Simulation summary

compound & symmetry & method & result \\
\hline
Rb3WF7 & No. 127 & r2SCAN+U & site-resolved magnetic moment (W) 0.91 Bohr magnetons \\
LuCmV2O8 & No. 119 & r²SCAN & Cm magnetic moment 6.38 Bohr magnetons \\
Ce4UO8S2 & No. 166 & r2SCAN+rVV10 & site-resolved magnetic moment (U) 0.89 Bohr magnetons \\
CrRhAsO6 & No. 163 & r2SCAN+U & site-resolved magnetic moment (Cr) 2.18 Bohr magnetons; site-resolved magnetic moment (Rh) -0.20 Bohr magnetons; site-resolved magnetic moment (O) -0.07 Bohr magnetons \\
Sr2CaBiO6 & No. 148 & r²SCAN & site-resolved magnetic moment (O) 0.16 Bohr magnetons \\
Fe6GaAl & P4/mmm & r²SCAN & site-resolved magnetic moment (Ga) -0.16 Bohr magnetons; site-resolved magnetic moment (Al) -0.18 Bohr magnetons \\
BaSr2Cr2O8 & C2 & r2SCAN+U & site-resolved magnetic moment (Cr) 0.78 Bohr magnetons \\
Zr5Ga2Sn & No. 140 & r²SCAN & site-resolved magnetic moment (Ga) -0.04 Bohr magnetons; site-resolved magnetic moment (Sn) -0.07 Bohr magnetons \\
RbKRuF6 & P312 & r²SCAN & site-resolved magnetic moment (Ru) 1.19 Bohr magnetons \\
Sc2US4 & No. 63 & r²SCAN & site-resolved magnetic moment (U) 2.56 Bohr magnetons \\
KU(BO3)2 & No. 148 & r2SCAN+U & site-resolved magnetic moment (U) 0.91 Bohr magnetons \\
NaIn2NpBr6 & No. 146 & r2SCAN+rVV10 & site-resolved magnetic moment (Np) 3.75 Bohr magnetons \\